First-principles data

crystal & space group & functional & ρ$_{calc}$ [g/cm^3] & decomposition energy (negative if stable) [meV atom⁻¹] & E$_{coh}$ per atom [eV/atom] & DOS at E$_{F}$ [per eV per atom] \\
\hline
hexagonal Mo$_{4}$VB$_{15}$ & No. 187 & DFT-PBE & 5.89 & 28 & 6.57 & 0.25 \\